compound; space group; theory; result
Cs4CaCd3Br12 (cesium calcium cadmium bromide); Im-3m, no. 229; r2SCAN+rVV10; η of the EFG at Cd 0.00
Na2LiInI4 (sodium lithium indium iodide); Cmcm, no. 63; r2SCAN+rVV10; "η of the EFG at In 0.26; modulus of the indium nuclear quadrupole coupling e²Qq/h 34.6 MHz; highest-frequency In NQR line 5.74 MHz"
Hf-Pt-Zn compound HfPt5Zn4; P4/mmm, no. 123; r2SCAN; η of the EFG at Hf 0.00
Rh-Pt-Bi compound Rh2PtBi4; Fdd2, no. 43; r2SCAN; η of the EFG at Rh 0.96
Ba-Au-Zn compound Ba5Au2Zn; I4/mcm, no. 140; r2SCAN; η of the EFG at Zn 0.00
TiVC (titanium vanadium carbide); P3m1, no. 156; r2SCAN; η of the EFG at C 0.00